ordered MgS0.25Se0.75 (space group No. 221); r2SCAN; frequency of the lowest Γ-point optical mode (negative values denote imaginary frequencies) 81.58 cm^-1; directionally averaged lattice thermal conductivity κL at 300 K 8.737 W/m·K; isotropic average of the lattice thermal conductivity tensor at 300 K in the absence of isotopic disorder 8.856 W/m·K
Ti3VGa2 (space group No. 164); r2SCAN; magnetic moment per atom 0.09 Bohr magnetons per atom